DFT results

At the r2SCAN+rVV10 level, Al<sub>3</sub>BiTe<sub>3</sub> (R-3m, rhombohedral) shows a magnetic moment per formula unit of 0.00 μB. According to r2SCAN+rVV10, tetragonal TbScTe (P4/nmm) (remark: 4f moments left out; the magnetic order is undecided) has a magnetic moment per formula unit of 0.00 μB. According to r2SCAN, rhombohedral V$_{3}$CoNi$_{3}$Si$_{5}$ (R3m) (remark: another spin order may be lower) has a magnetic moment per formula unit of 1.90 μB. At the r2SCAN level, monoclinic copper sulfate (C2/c) shows a magnetic moment per formula unit of 0.00 μB. At the r2SCAN level, hexagonal V$_{2}$GaC (P6$_{3}$/mmc) shows a magnetic moment per formula unit of 0.00 μB. According to PBEsol, Mn2Fe2N (Pmma) (remark: doubtful; another spin order may be lower) has a magnetic moment per formula unit of 3.71 μB. According to r2SCAN, BeB2Se4 (Pc) has a magnetic moment per formula unit of 0.00 μB. According to vdW-DF-cx, ζ-MnZn$_{13}$ (remark: other calculations of this phase find no net moment) has a magnetic moment per formula unit of 1.13 μB. According to r2SCAN, 2H-barium manganite (P6$_{3}$/mmc) has a magnetic moment per formula unit of 0.00 μB. According to r2SCAN, tetragonal Y$_{2}$InGa$_{2}$ (P4/mbm) has a magnetic moment per formula unit of 0.00 μB. According to r2SCAN+rVV10, rhombohedral Au$_{2}$TcI$_{6}$ (R-3) has a magnetic moment per formula unit of 0.00 μB. At the r2SCAN+rVV10 level, monoclinic RbS$_{2}$ (C2) shows a magnetic moment per formula unit of 0.00 μB. At the r2SCAN level, rhombohedral Sc$_{2}$TiTa$_{2}$N$_{5}$ (R-3m) (remark: the magnetic order is undecided) shows a magnetic moment per formula unit of 0.78 μB. At the r2SCAN+rVV10 level, CsMgNbO4 (F-43m) shows a magnetic moment per formula unit of 0.00 μB. According to r2SCAN, tetragonal NaCa$_{12}$Sn$_{4}$SbTe$_{18}$ (P4mm) has a magnetic moment per formula unit of 0.00 μB. According to r2SCAN, rhombohedral calcium metagermanate (R-3) has a magnetic moment per formula unit of 0.00 μB.